DFT results

Crystal  Space group  System  Theory  Hole deformation potential [eV]
SeTe₂  P2₁/c  temperature: 300, bands: hse06, carriers: holes, doping: 19  strained cells' levels (r2SCAN, without spin-orbit coupling)  1.8
Zr2N2S  P63/mmc  -  strained cells' levels (r2SCAN, without spin-orbit coupling)  0.8
AlInSb₂  I4̄2d  temperature: 600, bands: hse06, carriers: holes, doping: 19  strained cells' levels (r2SCAN, without spin-orbit coupling)  1.7
In₄S₃  C2/m  temperature: 600, bands: hse06, carriers: holes, doping: 19  strained cells' levels (r2SCAN, without spin-orbit coupling)  2.3
AlCu₂InO₄  P3̄m1  -  strained cells' levels (r2SCAN, without spin-orbit coupling)  1.9